Computed values

## GeSn6C in Amm2
DFT-r2SCAN results
unit-cell volume (16 atoms): 453.4 Å³

## SiGe in I-4m2
GFN1-xTB (tight binding) results
cell volume: 71.54 Å³
number of formula units Z: 2

## Pr6SiN4 in Cmcm
DFT-r2SCAN results
unit cell volume: 909.0 Å³
number of atoms in the cell: 44
volume per atom: 20.66 Å³

## PtNiSi2 in Pmn21
PET-OMat-S (machine-learned potential) results
conventional cell volume: 110.6 Å³
number of atoms in the cell: 8

## LiGaS2 in Cm
DFT-PBEsol results
unit cell volume (Z = 2): 160.0 Å³
volume per atom: 20.00 Å³

## Nb3RuCN2 in Immm
DFT-HSE06 results
volume of the unit cell (Z = 2): 161.6 Å³

## Nb2IrCo5 in Amm2
PET-OMat-S (machine-learned potential) results
volume of the conventional unit cell (16 atoms): 202.9 Å³
volume per atom: 12.68 Å³

## rutile GeO2 in P42/mnm
PBE+D3(BJ) results
unit-cell volume (Z = 2): 57.51 Å³